- BiLiMg in F-43m: LDA unit cell volume 261.3 Å³, number of formula units Z 4
- Bi2Ti2EuO in P4/mmm: r2SCAN unit-cell volume (6 atoms) 136.3 Å³